With HSE06, we obtain for Ca vacancy in breyite (CaSiO3) (space group P-1) (site 2i at 0.41 0.77 0.35) a photoluminescence linewidth at 300 K for recombination of a conduction-band electron with the defect in charge state -1 of 0.86 eV.
Calculations on the Va_O defect in ferroelectric LiNbO₃ with DD-RSH-CAM (remark: further charges may be stable) yield a PL FWHM (300 K, hole capture, initial charge +1) of 0.76 eV.